First-principles data

| Crystal | Space group | Case | Theory | Result |
|---|---|---|---|---|
| HgIn₄Te₂Se | P2/m, #10 | - | r2SCAN+rVV10 | elastic constant (C46) 8.9 GPa |
| GaN (0001)/HfW₂ interface | - | - | DFT (r2SCAN) | interface energy -1.04 J/m² |
| TiRuZn₄ | F4̄3m, #216 | - | DFT (r2SCAN) | electrons per atom (filled shells, Ti 3d) 3.1; band centre from the valence band top (filled shells, Ti 3d) -2.03 eV; electrons per atom (filled shells, Ru 4d) 7.8; band centre from the valence band top (filled shells, Ru 4d) -2.17 eV; electrons per atom (filled shells, Zn 3d) 9.9; band centre from the valence band top (filled shells, Zn 3d) -7.90 eV |
| LiSbF6 | R-3 | - | DFT (r2SCAN) | energy above hull 0.0 meV/atom; cohesive energy 3.92 eV/atom; density 3.96 g/cm³; formation energy with spin-orbit coupling -2.737 eV/atom |
| ErAuSn | P6₃mc, #186 | - | DFT (r2SCAN) | shear modulus 47.3 GPa; Young's modulus 120 GPa; Poisson ratio 0.27; density 11.6 g/cm³; hydrostatic bulk modulus 86.0 GPa; universal anisotropy index 0.27 |
| Cu₂InFeSe₄ | I4̄2m, #121 | Cd incorporated on the Cu sublattice, 1 in 8 | mTASK | density of states within about 0.4 eV of the Fermi level 0.279 states/eV per atom; spin polarisation near the Fermi level -29.84 %; net spin moment of the cell 18.66 μB; largest spin moment on one atom 3.810 μB |
| A15 V₃Au | - | - | DFT (r2SCAN) | net magnetic moment 0.00 μB per atom |
| Zr₃Ru₂Si₄ | C2/m, #12 | (010) slab, 4.0 Å film | HSE12 | work function 4.45 eV |